| Formula | Symmetry | System | Functional | Lowest zone-center optical phonon frequency (negative if imaginary) [cm^-1] |
|---|---|---|---|---|
| PtNO2F6 | Cmmm | at 1 GPa | rVV10 | -31.22 |